Simulation summary

## ScZn2S3F (space group P-6m2)
PET-MAD-S 1.6 (machine-learned potential) results
volume of the unit cell: 109.3 Å³
number of atoms in the cell: 7
volume per atom: 15.62 Å³